Calculated properties

formula & space group & functional & first phononic band gap edge ratio from a machine-learned interatomic potential (upper/lower, 1 when there is no gap) & zero-point vibrational energy (ZPVE) from a machine-learning interatomic potential [meV per atom] & S$_{vib}$ (298 K, MLIP) [J/(mol K)] \\
\hline
Y$_7$Ge & C2/m, #12 & PET-OMat, harmonic, on a structure that the potential relaxed and DFT didn't & 1 & 19.5 & 350.4 \\